DFT results

| formula | space group | system | theory | result |
|---|---|---|---|---|
| BaCu2(AsO4)2 | P2_1/c | at T = 300 K | r²SCAN | frequency below which heat is carried in 100 nm grains (50%) 57 cm-1; frequency below which heat is carried in 100 nm grains (90%) 221 cm-1 |
| Sr3CaO4 | Cmmm | at 300 K | r²SCAN | frequency below which heat is carried in 100 nm grains (50%) 91 cm-1; frequency below which heat is carried in 100 nm grains (90%) 215 cm-1 |
| SbBO4 | I4_1/amd | at T = 600 K | r²SCAN | frequency below which heat is carried in 100 nm grains (50%) 128 cm-1; frequency below which heat is carried in 100 nm grains (90%) 401 cm-1 |
| InTe | P-6m2 | at T = 600 K | r²SCAN+rVV10 | frequency below which heat is carried in 100 nm grains (50%) 35 cm-1; frequency below which heat is carried in 100 nm grains (90%) 62 cm-1 |
| Tm(OH)2Cl | Pnma | at T = 300 K | r²SCAN+rVV10 | frequency below which heat is carried in 100 nm grains (50%) 78 cm-1 |
| TlTbTe2 | R-3m | at T = 300 K | r²SCAN+rVV10 | frequency below which heat is carried in 100 nm grains (50%) 32 cm-1; frequency below which heat is carried in 100 nm grains (90%) 115 cm-1 |
| La2Te2S | Cmc2_1 | at T = 600 K | r²SCAN+rVV10 | frequency below which heat is carried in 100 nm grains (50%) 44 cm-1; frequency below which heat is carried in 100 nm grains (90%) 99 cm-1 |
| cubic perovskite BaRuO3 | Pm-3m | at 300 K | r²SCAN | frequency below which heat is carried in 100 nm grains (50%) 151 cm-1; frequency below which heat is carried in 100 nm grains (90%) 298 cm-1 |
| ruarsite (RuAsS) | - | at T = 300 K | r²SCAN | frequency below which heat is carried in 100 nm grains (50%) 122 cm-1; frequency below which heat is carried in 100 nm grains (90%) 201 cm-1 |
| La2ReO5 | I4/m | at 300 K | r²SCAN | frequency below which heat is carried in 100 nm grains (50%) 64 cm-1; frequency below which heat is carried in 100 nm grains (90%) 292 cm-1 |
| Mg2InPN4 | Pmn2_1 | at T = 300 K | r²SCAN | frequency below which heat is carried in 100 nm grains (50%) 106 cm-1; frequency below which heat is carried in 100 nm grains (90%) 314 cm-1 |
| Ga2TeSeS | Cc | at T = 300 K | r²SCAN+rVV10 | frequency below which heat is carried in 100 nm grains (50%) 38 cm-1; frequency below which heat is carried in 100 nm grains (90%) 98 cm-1 |
| Na4TiO4 | P-1 | at T = 600 K | r²SCAN | frequency below which heat is carried in 100 nm grains (50%) 73 cm-1; frequency below which heat is carried in 100 nm grains (90%) 210 cm-1 |
| 6H-A phase of Ba3NiSb2O9 | - | at T = 600 K | r²SCAN+U | frequency below which heat is carried in 100 nm grains (50%) 68 cm-1; frequency below which heat is carried in 100 nm grains (90%) 353 cm-1 |
| Rb2PbTh2Te6 | C2/m | at 300 K | r²SCAN+rVV10 | frequency below which heat is carried in 100 nm grains (50%) 28 cm-1; frequency below which heat is carried in 100 nm grains (90%) 67 cm-1 |
| La2ScRhO6 | P21/c | at 300 K | r²SCAN | frequency below which heat is carried in 100 nm grains (50%) 66 cm-1; frequency below which heat is carried in 100 nm grains (90%) 200 cm-1 |
| NdSe2 | P2_1/c | at T = 600 K | r²SCAN+rVV10 | frequency below which heat is carried in 100 nm grains (50%) 54 cm-1; frequency below which heat is carried in 100 nm grains (90%) 125 cm-1 |
| ordered W0.75Mo0.25Se0.5S1.5 | P3m1 | at T = 300 K | r²SCAN+rVV10 | frequency below which heat is carried in 100 nm grains (50%) 109 cm-1; frequency below which heat is carried in 100 nm grains (90%) 162 cm-1 |
| TbInO3 | P63cm | at 600 K | r²SCAN | frequency below which heat is carried in 100 nm grains (50%) 69 cm-1; frequency below which heat is carried in 100 nm grains (90%) 144 cm-1 |
| Ba2Ca2BiPO | I4mm | at T = 600 K | r²SCAN+rVV10 | frequency below which heat is carried in 100 nm grains (50%) 50 cm-1; frequency below which heat is carried in 100 nm grains (90%) 219 cm-1 |
| CaGeF | R-3m | at T = 300 K | r²SCAN | frequency below which heat is carried in 100 nm grains (50%) 80 cm-1; frequency below which heat is carried in 100 nm grains (90%) 168 cm-1 |
| CaGe(BO3)2 | R-3 | at 600 K | r²SCAN | frequency below which heat is carried in 100 nm grains (50%) 116 cm-1; frequency below which heat is carried in 100 nm grains (90%) 286 cm-1 |
| CaZnAsF | P4/nmm | at T = 300 K | r²SCAN | frequency below which heat is carried in 100 nm grains (50%) 84 cm-1; frequency below which heat is carried in 100 nm grains (90%) 249 cm-1 |
| AuPO4 | C2/c | at T = 300 K | r²SCAN | frequency below which heat is carried in 100 nm grains (50%) 68 cm-1; frequency below which heat is carried in 100 nm grains (90%) 179 cm-1 |
| SbB3O6 | C2 | at T = 600 K | r²SCAN | frequency below which heat is carried in 100 nm grains (90%) 654 cm-1 |
| Ba2HfTiO6 | P4mm | at 300 K | r²SCAN | frequency below which heat is carried in 100 nm grains (50%) 114 cm-1; frequency below which heat is carried in 100 nm grains (90%) 323 cm-1 |
| InHfTaO6 | P-31c | at T = 300 K | r²SCAN | frequency below which heat is carried in 100 nm grains (50%) 87 cm-1; frequency below which heat is carried in 100 nm grains (90%) 263 cm-1 |
| ordered Sr0.5Ca0.5GaN | P4mm | at T = 300 K | r²SCAN | frequency below which heat is carried in 100 nm grains (50%) 96 cm-1; frequency below which heat is carried in 100 nm grains (90%) 346 cm-1 |
| La6NiGe2S14 | P3 | at T = 300 K | r²SCAN | frequency below which heat is carried in 100 nm grains (50%) 40 cm-1; frequency below which heat is carried in 100 nm grains (90%) 80 cm-1 |
| CuGe2P3 | Cc | at T = 300 K | r²SCAN | frequency below which heat is carried in 100 nm grains (50%) 86 cm-1; frequency below which heat is carried in 100 nm grains (90%) 140 cm-1 |
| Ba2MgAs2 | Cmc2_1 | at T = 300 K | r²SCAN+rVV10 | frequency below which heat is carried in 100 nm grains (50%) 44 cm-1; frequency below which heat is carried in 100 nm grains (90%) 113 cm-1 |
| Cs2V4O9 | P4_2/m | at T = 600 K | r²SCAN+U | frequency below which heat is carried in 100 nm grains (50%) 156 cm-1; frequency below which heat is carried in 100 nm grains (90%) 575 cm-1 |